Computed values

- Bi in Si(001) under +3% strain exposed to Br at Δμ_Br = −0.42 eV: r2SCAN meta-GGA surface energy 0.719 J/m², clearing potential -1.11 eV, distance to a phase boundary 0.66 eV, segregation energy -1.82 eV